Computed values

Au2AsPS8 in C2
functional: hybrid DFT (HSE06)
computed band gap: 1.58 eV

As4CaGa4 in P-3m1, No. 164
functional: r2SCAN+rVV10
computed band gap: 0.38 eV

Na2Cd(SO4)2·2H2O in P21/c
functional: hybrid DFT (HSE06)
computed band gap: 6.15 eV

ScSi in Fm-3m
functional: DFT (r2SCAN)
computed band gap: 0.00 eV
experiment: ScSi (Cmcm): band gap = 0 eV (metallic, no gap)

CsI4InSn in I4mm, No. 107
functional: hybrid DFT (HSE06)
computed band gap: 1.22 eV

HfTi3Ge4 in Pmmm, +2.25% shear strain between [100] and [010]
functional: LAK
computed band gap: 0.00 eV

pyrite-type N2Pt
functional: r2SCAN+D3(BJ)-ATM
computed band gap: 1.70 eV

Br8K2Sn3 in C2/m, No. 12
functional: r2SCAN+rVV10
computed band gap: 2.74 eV